Crystal & Theory & Remark & Refractive index n at λ = 633 nm \\
\hline
amorphous Sn$_{0.41}$In$_{0.34}$Ga$_{0.25}$O$_{1.705}$ & r²SCAN with HSE06's shift & a learned potential made the glass & 2.058 \\